Simulation summary

Compound, Space group, Method, Result
monoclinic Sc2Pd2Au, "C2/c, #15", r2SCAN, energy above the convex hull 71 meV per atom; E_coh 4.77 eV atom⁻¹; density of states at the Fermi energy 0.52 per eV per atom; Sommerfeld parameter γ from the bare DOS at EF 6.15 mJ/(mol K²); theoretical density 9.25 g/cm^3; ΔEf with SOC -0.845 eV atom⁻¹
tetragonal La2RuAgC, "P4/mmm, #123", PBEsol+DMFT, Sommerfeld coefficient 7.170 mJ/(mol K²)
hexagonal MgTaB4, "P6/mmm, #191", r2SCAN, energy above the convex hull 36 meV per atom; E_coh 6.25 eV atom⁻¹; density of states at the Fermi energy 0.28 per eV per atom; Sommerfeld parameter γ from the bare DOS at EF 3.96 mJ/(mol K²); theoretical density 7.35 g/cm^3; ΔEf with SOC -0.505 eV atom⁻¹
monoclinic Cs3P2, "C2/c, #15", r²SCAN+rVV10, energy above the convex hull 0.0 meV per atom; E_coh 2.41 eV atom⁻¹; density of states at the Fermi energy 0.41 per eV per atom; Sommerfeld parameter γ from the bare DOS at EF 4.80 mJ/(mol K²); theoretical density 4.10 g/cm^3